Calculated properties

IrLa₄Mg(100) surface (No. 216), a half layer of Mg termination above La and, on the other side, a half layer of Mg termination above 2 Ir
functional: r2SCAN
mean surface energy: 0.92 J/m²
mean tensile surface stress averaged over directions: 0.4 N/m

Pd₄Se(100) surface (No. 114), Pd termination above Pd and Pd and, on the other side, Se termination above Pd
functional: r2SCAN
mean surface energy: 1.19 J/m²
mean tensile surface stress averaged over directions: 1.4 N/m

Ti6Mn5Pt (Immm), (011) surface, ending in Pt over Ti and, on the other side, ending in Ti over Mn
functional: r2SCAN
mean surface energy: 2.20 J/m²
mean tensile surface stress averaged over directions: 0.3 N/m

FePTa₄(001) surface (No. 124), FeP termination above 4 Ta and, on the other side, 4 Ta termination above FeP
functional: r2SCAN
mean surface energy: 2.53 J/m²
mean tensile surface stress averaged over directions: 2.9 N/m

BeSiP2 (I-42d), (101) surface, ending in P over Be and, on the other side, ending in Be over P
functional: r2SCAN
mean surface energy: 1.60 J/m²
mean tensile surface stress averaged over directions: 2.6 N/m

Si₃Y₄(100) surface (No. 220), a half layer of Y termination above Si and, on the other side, a half layer of Y termination above 2 Si
functional: r2SCAN
mean surface energy: 1.29 J/m²
mean tensile surface stress averaged over directions: 0.6 N/m

PrSn₂(001) surface (No. 65), 3 Sn termination above Pr₂Sn and, on the other side, Pr₂Sn termination above 3 Sn
functional: r2SCAN
mean surface energy: 1.06 J/m²
mean tensile surface stress averaged over directions: 0.8 N/m

InOSr₃(100) surface (No. 221), SrIn termination above Sr₂O and, on the other side, Sr₂O termination above SrIn
functional: r²SCAN+rVV10
mean surface energy: 0.73 J/m²
mean tensile surface stress averaged over directions: 0.9 N/m